r²SCAN gives TiV6Mn2 in C2/m an unscreened free-carrier plasma energy ħω_p of 4.52 eV, a smallest principal value of unscreened ħω_p of 3.62 eV, a lowest bulk plasmon energy of 10.55 eV, a solar energy absorption of an opaque layer of 37 %, a visible light transmittance of a 10 nm film of 13 % and a hyperbolic bandwidth of 0.00 eV.
r²SCAN gives Cu5Au2Ga2 in P-1 an unscreened free-carrier plasma energy ħω_p of 5.63 eV, a smallest principal value of unscreened ħω_p of 5.04 eV, a lowest bulk plasmon energy of 12.55 eV, a plasmonic FOM (−Re ε/Im ε) at 633 nm of 0.72, a solar energy absorption of an opaque layer of 28 % and a visible light transmittance of a 10 nm film of 25 %.
r²SCAN gives Ca3Y5Se8 in R-3m an unscreened free-carrier plasma energy ħω_p of 4.28 eV, a smallest principal value of unscreened ħω_p of 3.99 eV, a lowest bulk plasmon energy of 2.19 eV, a width of the transparent region above the plasmon frequency of 0.00 eV, a plasmonic FOM (−Re ε/Im ε) at 633 nm of 0.90 and a solar energy absorption of an opaque layer of 45 %.
r²SCAN gives SrPdGa in P2_1/c an unscreened free-carrier plasma energy ħω_p of 2.29 eV, a smallest principal value of unscreened ħω_p of 2.10 eV, a lowest bulk plasmon energy of 11.53 eV, a plasmonic FOM (−Re ε/Im ε) at 633 nm of 0.55, a solar energy absorption of an opaque layer of 40 % and a visible light transmittance of a 10 nm film of 36 %.
r²SCAN gives LaYAl2 in Fm-3m an unscreened free-carrier plasma energy ħω_p of 3.57 eV, a lowest bulk plasmon energy of 12.85 eV, a plasmonic FOM (−Re ε/Im ε) at 633 nm of 0.20, a solar energy absorption of an opaque layer of 39 %, a visible light transmittance of a 10 nm film of 18 % and a ⟨ε_2^inter⟩ (800–2500 nm) of 27.
r²SCAN gives La6Ag5Zn in Immm an unscreened free-carrier plasma energy ħω_p of 3.93 eV, a smallest principal value of unscreened ħω_p of 3.83 eV, a lowest bulk plasmon energy of 10.89 eV, a plasmonic FOM (−Re ε/Im ε) at 633 nm of 0.26, a solar energy absorption of an opaque layer of 41 % and a visible light transmittance of a 10 nm film of 32 %.
r²SCAN predicts that Ta4W3 in Cm has an unscreened free-carrier plasma energy ħω_p of 6.22 eV, a smallest principal value of unscreened ħω_p of 5.25 eV, a lowest bulk plasmon energy of 23.73 eV, a solar energy absorption of an opaque layer of 36 %, a visible light transmittance of a 10 nm film of 22 % and a hyperbolic bandwidth of 0.00 eV.
r2SCAN+rVV10 predicts that La2Sb2TeS in P4mm has an unscreened free-carrier plasma energy ħω_p of 4.35 eV, a smallest principal value of unscreened ħω_p of 0.35 eV, a lowest bulk plasmon energy of 15.09 eV, a solar energy absorption of an opaque layer of 51 %, a visible light transmittance of a 10 nm film of 59 % and a hyperbolic bandwidth of 0.63 eV.